DFT results

compound & space group & case & theory & remark & total spin moment ms of the cell [Bohr magnetons] & largest atomic spin magnetic moment [Bohr magnetons] \\
\hline
Mn2CoAl intermetallic & F-43m & Au dopant on an Al site (AuAl), 1 in 8 & LDA & doubtful: the moment doesn't fit the electron count, so bands are partly filled on this k-mesh & 52.95 & 2.943 \\
La2BiO5 & C2 & neutral La vacancy (site 3 of 4), 32-atom cell & r2SCAN & - & 1 & 0.515 \\
Ag2CdSnS3Se & Cm & Co substituting for Ag, 1 in 8 & r2SCAN & doubtful: the moment doesn't fit the electron count, so bands are partly filled on this k-mesh & 2.167 & 1.988 \\
AgIn5Te8 (silver indium telluride) & P-42m & As dopant on a Te site (AsTe) (next to 3 In), 1 in 16 & PBEsol & doubtful & 0.296 & 0.050 \\
RbGaBr6 & P1 & S substituting for Br (site 3 of 6), 1 in 18 & GAM & - & 1 & 0.480 \\
Ge4Si7C & R3 & neutral missing Si atom (VSi) (site 3 of 5), 24-atom cell & rev-vdW-DF2 & doubtful: the moment doesn't fit the electron count, so bands are partly filled on this k-mesh & 0.520 & 0.099 \\
SrHI & - & S substituting for I in a sheet, 1 in 8 & LDA & - & 1 & 0.636 \\
VTeSe4 & C2/m & Po dopant on a Te site (Po_Te), 1 in 6 & HSE03 & - & 6.379 & 1.713 \\